- V4CrAl3 (Pmmm, no. 47): r²SCAN magnetic moment 0.0 Bohr magnetons per atom
- NpHfS4 (C2/m, no. 12): r2SCAN+rVV10 magnetic moment 0.0 Bohr magnetons per atom
- Na3CrF6 (P21/c, no. 14): r2SCAN+U magnetic moment 0.3 Bohr magnetons per atom
- Mn3O2F4 (P21/c): r2SCAN+U magnetic moment 1.4 Bohr magnetons per atom
- CaBi2Ta2O9 (Cmc21): r²SCAN magnetic moment 0.0 Bohr magnetons per atom
- vysotskite (PdS) (P42/m): r²SCAN magnetic moment 0.0 Bohr magnetons per atom
- CuMnCl3 (R-3): r2SCAN+U+rVV10 magnetic moment 0.0 Bohr magnetons per atom
- CuMnSbO6 (P42nm, no. 102): r2SCAN+U magnetic moment 0.0 Bohr magnetons per atom